DFT results

Na3Gd(BO3)2 (space group P21/c) was studied in r2SCAN meta-GGA, where its constant-volume heat capacity at 50 K equals 40 J/(mol K), its constant-volume heat capacity at 100 K equals 107 J/(mol K), its constant-volume heat capacity at 200 K equals 176 J/(mol K), its constant-volume heat capacity at 298 K equals 212 J/(mol K), its constant-volume heat capacity at 600 K equals 263 J/(mol K) and its constant-volume heat capacity at 1000 K equals 283 J/(mol K).
Within r2SCAN+rVV10, Cs2SeBr4 (space group I4/mmm) is found to have a constant-volume heat capacity at 50 K of 111.3 J/(mol K), a constant-volume heat capacity at 100 K of 151.2 J/(mol K), a constant-volume heat capacity at 200 K of 168.0 J/(mol K), a constant-volume heat capacity at 298 K of 171.5 J/(mol K), a constant-volume heat capacity at 600 K of 173.6 J/(mol K) and a constant-volume heat capacity at 1000 K of 174.3 J/(mol K).